Simulation summary

Calculations on α-silver gallate (#166) with DFT (r2SCAN) yield a unit-cell volume (hexagonal axes) of 143.6 Å³ and a number of formula units Z of 3. Calculations on Hf2MnRh (P4/mmm) with PET-OMat-S (machine-learned potential) yield a cell volume V of 65.82 Å³ and a number of formula units Z of 1. Calculations on TiRu<sub>2</sub>MoN<sub>4</sub> (#156) with PET-OMat-S (machine-learned potential) yield a unit cell volume (Z = 1) of 81.98 Å³. With PET-OMat-S (machine-learned potential), we obtain for magnesium germanium diarsenide (#115) a unit cell volume of 102.5 Å³ and a number of formula units Z of 1. With DFT (r2SCAN), we obtain for NaBeN (#64) a conventional cell volume of 258.0 Å³ and a number of atoms in the cell of 24. Calculations on Y<sub>3</sub>CuO<sub>5</sub> (#11) with DFT (r2SCAN) yield a unit cell volume of 1028 Å³ and a number of formula units Z of 8. Calculations on copper indium ditelluride (#166) with r2SCAN+SOC yield a volume of the unit cell (hexagonal axes) of 298.7 Å³ and a number of formula units Z of 3. Calculations on HfTi<sub>3</sub>O<sub>8</sub> (#89) with DFT (r2SCAN) yield a unit cell volume (12 atoms) of 118.8 Å³.